{"formula": "Mg3WPt12", "sg": "P4/mmm", "xc": "r2SCAN", "unit cell volume (16 atoms) [Å³]": 243.3}
{"formula": "Cd2Br3I", "sg": "P-6m2", "xc": "SevenNet-0 (machine-learned potential)", "unit cell volume [Å³]": 228.2, "number of formula units Z": 1, "volume per atom [Å³]": 38.04}
{"formula": "Pb2YTaO6", "sg": "C2/c, #15", "xc": "r2SCAN", "unit cell volume [Å³]": 580.4, "number of formula units Z": 4}
{"formula": "NbMoCu2Al4", "sg": "P-4m2", "xc": "MS-PBEl", "unit cell volume (8 atoms) [Å³]": 117.2, "volume per atom [Å³]": 14.65}